| Crystal | Space group | System | measured | Functional | Remark | Result |
|---|---|---|---|---|---|---|
| Bi in contact with InAlP2(110) | - | - | - | r²SCAN with HSE06 band edges | this method failed a lab check: a barrier's change between two contacts on one III–V crystal; this method failed a lab check: a barrier's change between two nitrides or other such compounds on Si or Ge | electron barrier 1.21 eV; hole barrier 1.03 eV |
| beta-TaON | P21/c | - | - | r²SCAN+rVV10 | - | net moment 0.00 μB per atom |
| SrCaGa4O8 | Imm2 | electrons | - | r²SCAN with spin–orbit coupling | - | Seebeck coefficient at 900 K (doping 1e+18 per cm³) -509 μV/K; Seebeck coefficient at 900 K (doping 1e+19 per cm³) -313 μV/K; Seebeck coefficient at 900 K (doping 1e+20 per cm³) -136 μV/K |
| triclinic NbSe2Cl2 | P-1 | - | - | r²SCAN+rVV10 | - | nearest neighbours (Se–Se) 2.28 Å; nearest neighbours (Nb–Cl) 2.60 Å |
| RbY(SO4)2 | P-3 | - | - | DFT (r2SCAN) | - | energy above hull 21 meV/atom; cohesive energy 5.05 eV/atom; density 3.08 g/cm³ |
| RbBa2IrO4 | I4/mmm | - | - | DFT (r2SCAN) | - | electron density of states mass 9.1 m_e; effective density of conduction states at 300 K 6.8e+20 per cm³; distance to the next conduction band of its spin 0.04 eV; hole mass 5.7 m_e; hole density of states mass 4.3 m_e; effective density of valence states at 300 K 2.3e+20 per cm³ |
| hexagonal Nb4H3S8 | P-6m2 | - | - | r²SCAN+rVV10 | - | distance to the next valence band of its spin 0.12 eV |
| YCo5 | P6/mmm | - | density = 7.59 g/cm³ (hexagonal) | DFT (r2SCAN) | - | density 7.72 g/cm³; energy above competing phases 23 meV/atom; cohesive energy 4.68 eV/atom |